Calculated properties

TiGeSi (space group #43) / GGA-PBEsol / unit-cell volume: 351.1 Å³ / number of atoms in the cell: 24 / volume per atom: 14.63 Å³
Sc4Ba3O9 (space group #166) / PBE0 / conventional cell volume (hexagonal axes): 688.3 Å³ / number of formula units Z: 3 / volume per atom: 14.34 Å³
Te2S (space group #144) / r2SCAN+rVV10 / conventional cell volume: 284.5 Å³ / number of atoms in the cell: 9 / volume per atom: 31.61 Å³
Bi2Ba2O2Te3 (space group #12) / r2SCAN-L / unit-cell volume: 551.0 Å³ / number of formula units Z: 2